| Compound | Symmetry | Case | Method | Remark | Result |
|---|---|---|---|---|---|
| NpGa2 | P6/mmm, #191 | - | HSE06 | - | magnetization M 1.48 Bohr magnetons per atom |
| PtAu3 | R-3m, #166 | - | r2SCAN | - | first-neighbor distance r(Au–Au) 2.86 Å; Pt–Au nearest-neighbor distance 2.86 Å |
| WSSe | R3m, #160 | (0001) biaxial strain, ε = +1% | rev-vdW-DF2 | - | frequency of the lowest Γ-point optical mode (negative values denote imaginary frequencies) 198.1 cm^-1 |
| NiAs-type chromium monoantimonide | - | (10-11) slab, outermost layer half a plane of Cr, subsurface Sb | r2SCAN | - | direction-averaged surface stress (tensile positive) 0.3 N/m |
| Zn2Cr3O8 | P6_3mc, #186 | - | r²SCAN+U | - | mean Zn Bader volume 9.6 Å3; mean Cr Bader volume 6.9 Å3; mean O Bader volume 11.9 Å3 |
| Zn3In2As2Se2S | Imm2, #44 | bands: hse06, direction: fastest, kelvin: 300, field: 100, length: 50 | ensemble Monte Carlo (on r²SCAN's valleys corrected by HSE06) | - | maximum electron drift velocity 2.13 10⁷ cm/s; applied field needed to bring electrons to 90% of their highest drift velocity 12 kV/cm; field strength at which the electron drift velocity vd peaks 16 kV/cm; percentage fall in electron velocity from its maximum on doubling the field 32 %; electron ⟨v⟩ over the first 50 nm travelled at F = 100 kV/cm 4.53 10⁷ cm/s; μe along the field (Monte Carlo) 2200 cm²/(V s) |
| SiSe2 | P21/c | -2% uniaxial strain along [010] | PBE0-1/3 | - | theoretical Eg (direct) 4.495 eV |
| Ag3Sn(100) on an yttrium orthovanadate (110) substrate | - | - | r²SCAN+rVV10 | this method failed a lab check: work of separation | work of separation (WoS) 0.50 J/m^2 |
| C31H41ClCuN5O | P1, #1 | - | r²SCAN+rVV10 | - | avg. Bader charge (N) -1.28 e; avg. Bader charge (H) 0.05 e; avg. Bader charge (Cu) 0.71 e; avg. Bader charge (C) 0.18 e; avg. Bader charge (O) -1.26 e; avg. Bader charge (Cl) -0.72 e |
| CrSeS | P63mc | - | r²SCAN+rVV10 | - | energy above the convex hull 202 meV per atom; cohesive energy (E_coh) 3.79 eV atom⁻¹; calculated density 4.85 g/cm³ |
| Sr3Zn3Ga8 | C2/m | - | r2SCAN | - | avg. Bader charge (Sr) 1.32 e; avg. Bader charge (Zn) -0.26 e; avg. Bader charge (Ga) -0.40 e |
| cubic antiperovskite La3AlN | - | - | r²SCAN+rVV10 | - | optical absorption per unit volume of a small spherical particle in water between 400 and 700 nm 23 μm²/μm³; optical absorption per unit volume of a small spherical particle in water between 700 and 1350 nm 3.8 μm²/μm³ |